Simulation summary

Q: What does OFR2 give for MoNi3 (No. 194)?
A: The volume of the conventional unit cell is 91.96 Å³ and the number of atoms in the cell is 8.

Task: estimate the HSE06 result for Ca2CdO3 (No. 164).
Answer: volume of the conventional unit cell (Z = 1) 81.56 Å³

Q: What does HISS give for VZnPt7 (No. 44)?
A: The volume of the unit cell is 261.9 Å³ and the number of atoms in the cell is 18.

Q: What does SCAN give for ScTe (No. 194)?
A: The volume of the conventional unit cell (8 atoms) is 202.8 Å³ and the volume per atom is 25.35 Å³.

Q: What does MACE-MPA-0 (machine-learned potential) give for CaSnO2 (No. 99)?
A: The conventional cell volume (Z = 1) is 76.31 Å³.

Q: What does PET-MAD-S 1.6 (machine-learned potential) give for CaZnGa3 (No. 107)?
A: The unit cell volume (10 atoms) is 191.9 Å³.

Task: estimate the HSE06 result for Y2ZnNi3 (R-3m).
Answer: cell volume V (hexagonal axes) 291.3 Å³, number of atoms in the cell 18 and volume per atom 16.18 Å³

Task: estimate the r2SCAN result for CaScCF (No. 62).
Answer: unit cell volume 253.6 Å³ and number of atoms in the cell 16

Task: estimate the r²SCAN+U result for K2Ti3F10 (I4/mmm).
Answer: cell volume V 402.6 Å³, number of atoms in the cell 30 and volume per atom 13.42 Å³

Task: estimate the HSE06 result for Tl2GeO3 (No. 36).
Answer: unit cell volume 491.5 Å³, number of formula units Z 4 and volume per atom 20.48 Å³

Task: estimate the r2SCAN result for NaTa(BO3)2 (No. 148).
Answer: unit cell volume (hexagonal axes, 30 atoms) 328.2 Å³ and volume per atom 10.94 Å³

Q: What does r2SCAN give for Ba2Au2Sn (No. 71)?
A: The unit cell volume is 305.1 Å³ and the number of formula units Z is 2.

Q: What does PET-OMAD-S (machine-learned potential) give for Pb3ZnSSe3 (No. 38)?
A: The unit-cell volume is 431.1 Å³, the number of atoms in the cell is 16 and the volume per atom is 26.95 Å³.

Q: What does rev-vdW-DF2 give for SnSSe (No. 26)?
A: The volume of the unit cell (12 atoms) is 296.5 Å³.

Q: What does r²SCAN+rVV10 give for CsZnCl3 (No. 38)?
A: The unit cell volume (Z = 2) is 278.4 Å³.

Q: What does r2SCAN give for CsCuCrSe3 (No. 63)?
A: The volume of the unit cell is 607.7 Å³, the number of atoms in the cell is 24 and the volume per atom is 25.32 Å³.